Simulation summary

PET-MAD-S 1.6 (machine-learned potential) predicts that Fr2NiF6 (Fm-3m) has a cell volume V of 719.9 Å³ and a number of formula units Z of 4.
MEAM (force field) predicts that L12 MnNi3 (Pm-3m) has a volume of the conventional unit cell (Z = 1) of 45.16 Å³ and a volume per atom of 11.29 Å³.
r2SCAN predicts that Fe8Sn (R-3) has a conventional cell volume (hexagonal axes) of 341.0 Å³ and a number of formula units Z of 3.
SCAN+rVV10 gives ZrRuS (F-43m) a cell volume V of 208.1 Å³ and a number of atoms in the cell of 12.
r2SCAN gives rocksalt strontium monoselenide a unit cell volume of 247.6 Å³ and a number of formula units Z of 4.
PBE0 predicts that Fr2MoCuI6 (Fm-3m) (remark: not the ground state) has a conventional cell volume (40 atoms) of 1548 Å³.
HSE06 gives BaSrCu4O8 (Cmmm) a unit cell volume of 418.3 Å³ and a number of formula units Z of 2.
HSE03 predicts that bismuth oxytelluride (I4/mmm) has a unit cell volume (10 atoms) of 201.4 Å³.
r2SCAN predicts that Ba2ZrS4 (I4/mmm) has a unit cell volume (Z = 2) of 392.7 Å³.
LDA predicts that Pt3Rh (Pm-3m) has a unit cell volume of 57.76 Å³, a number of atoms in the cell of 4 and a volume per atom of 14.44 Å³.
HSE06 predicts that La2SnPbO2 (P4mm) has a cell volume (Z = 1) of 142.5 Å³.
r2SCAN gives HfTaC (Pnma) a unit cell volume (Z = 4) of 179.2 Å³.
rev-vdW-DF2 predicts that PbCdS2 (Amm2) has a unit cell volume (8 atoms) of 190.2 Å³.
r2SCAN predicts that mercury thioindate (I-4) has a unit cell volume (14 atoms) of 366.8 Å³.
r2SCAN predicts that Cu2SnSe2S (Cmc2_1) has a unit cell volume (Z = 4) of 531.8 Å³.
PET-OMat-S+D3(BJ) (machine-learned potential) gives WMoS3Se (P3m1) a conventional cell volume (12 atoms) of 217.5 Å³.
r2SCAN gives Hf4IrPt3Sn4 (P-43m) a volume of the unit cell of 255.5 Å³ and a number of atoms in the cell of 12.
r2SCAN predicts that CuAl6Sb2 (P-62m) has a unit-cell volume (Z = 1) of 174.0 Å³.
r2SCAN gives UPtGa (P-62m) a cell volume (9 atoms) of 177.9 Å³.
HSE06 gives BeCP2 (I-42d) a cell volume V of 192.2 Å³ and a number of atoms in the cell of 16.
r²SCAN+U gives HfVO4 (C2/m) a cell volume V of 311.5 Å³ and a number of atoms in the cell of 24.
PBEsol predicts that Ba2CoAl (R3m) has a unit cell volume (hexagonal axes) of 402.7 Å³ and a number of formula units Z of 3.
PET-OMat-S (machine-learned potential) gives MoC2 (P6_222) a unit cell volume of 79.03 Å³ and a number of formula units Z of 3.
r²SCAN+rVV10 gives orthorhombic nickel monogermanide (Pnma) a unit cell volume (8 atoms) of 105.2 Å³.
PET-OMat-S (machine-learned potential) gives ordered CoAl0.5Ga0.5 (Fm-3m) a volume of the unit cell of 188.2 Å³ and a number of atoms in the cell of 16.
SevenNet-l3i5 (machine-learned potential) gives FePd2Rh (I-4m2) a unit-cell volume (Z = 2) of 116.9 Å³.
r2SCAN predicts that In2GaBi3 (Cm) has a conventional cell volume (12 atoms) of 345.4 Å³.
r2SCAN gives YNi4Si2 (P4_2/mnm) a unit-cell volume of 185.1 Å³ and a number of atoms in the cell of 14.
SG4 predicts that In4GaAs5 (Imm2) has a volume of the unit cell of 538.9 Å³ and a number of atoms in the cell of 20.
HSE06 predicts that ordered In0.5Ga0.5P (Cmmm) has a unit-cell volume of 1158 Å³ and a number of atoms in the cell of 48.
r²SCAN+rVV10 predicts that Ag2HgSnS4 (I-42m) has a unit cell volume (Z = 2) of 389.0 Å³ and a volume per atom of 24.31 Å³.
PBEsol predicts that ordered SrCd0.5Zn1.5 (P-6m2) has a unit cell volume (6 atoms) of 151.1 Å³.